When K3Cu2ZnF9 in C2 is calculated with r2SCAN+U, the field gradient Vzz (Cu) is -24.2 ×10²¹ V/m², the field gradient's asymmetry (Cu) is 0.71, the quadrupole coupling size (Cu) is 129 MHz, the highest NQR line (Cu) is 69.7 MHz, the field gradient Vzz (Zn) is 0.72 ×10²¹ V/m² and the field gradient's asymmetry (Zn) is 1.
When HfRuRh2B in P4/mmm is calculated with r2SCAN, the quadrupole coupling size (Ru) is 67.9 MHz, the highest NQR line (Ru) is 20.4 MHz, the field gradient Vzz (Rh) is 3.47 ×10²¹ V/m², the field gradient's asymmetry (Rh) is 0.78, the field gradient Vzz (B) is -0.16 ×10²¹ V/m² and the field gradient's asymmetry (B) is 0.00.
We ran r2SCAN+rVV10 on RbLiUS3 in Cmcm and found that its energy above hull is 0.0 meV/atom, its cohesive energy is 4.67 eV/atom, its density is 4.67 g/cm³ and its formation energy with spin-orbit coupling is -1.726 eV/atom.
We ran r2SCAN+rVV10 on C17H9ClO3 in P-1 and found that its electrons per atom (filled shells, C 2p) is 2.7, its band centre from the valence band top (filled shells, C 2p) is -4.83 eV, its electrons per atom (filled shells, H 1s) is 0.7, its band centre from the valence band top (filled shells, H 1s) is -5.56 eV, its electrons per atom (filled shells, O 2p) is 4.5 and its band centre from the valence band top (filled shells, O 2p) is -3.74 eV.
When SiNH6F in R3m is calculated with GLLB-SC, the computed smallest direct gap is 9.343 eV.
When strontium hexahydroxocuprate(II) (Sr2Cu(OH)6) in P2_1/c is calculated with r2SCAN, the energy above hull is 0.0 meV/atom, the cohesive energy is 4.22 eV/atom and the density is 3.98 g/cm³.
When Rb3La2AcTe6 in C2/m is calculated with r2SCAN shifted to the HSE06 gap+SOC, the refractive index at long wavelengths is 2.38, the electronic permittivity is 5.65, the refractive index at 589 nm is 2.65, the birefringence at long wavelengths is 0.139, the birefringence at 589 nm is 0.239 and the onset of direct absorption at 1 per μm is 2.55 eV.
We ran PBEsol on Cu6TeSe6 in R-3m and found that its volume is 20 Å³/atom.
When CdPb2As2 in R-3m (on the lattice of CdSn2As2) is calculated with rVV10 (remark: without LO-TO splitting), the highest zone-center phonon is 160 cm-1.
When the (110) surface of Cu2GaAlSe2S2 in C2 (ending in Se over Al and, on the other side, ending in Cu over S, Cu, Se and Ga) is calculated with r2SCAN, the mean surface energy is 0.57 J/m² and the mean tensile surface stress averaged over directions is -0.2 N/m.
When PtCdSn in R-3m is calculated with r2SCAN, the nearest neighbours (Pt–Sn) is 2.69 Å and the nearest neighbours (Pt–Cd) is 2.81 Å.
We ran r2SCAN on B on Al's site next to Li on Al's site in wurtzite AlN in P63mc and found that its lowest energy found relative to the nearest pair (charge -2, 4.37 Å apart) is 0.16 eV.